First-principles data

According to WC, Ga2PdMn (P4/mmm, tetragonal) (remark: not the ground state) has an atomic volume of 13.6 Å^3/atom.
According to DFT (r2SCAN), Sn2SiGe2 (R3m, rhombohedral) (external pressure of 6 GPa) has a lowest zone-center optical phonon frequency (negative if imaginary) of 26.21 cm^-1.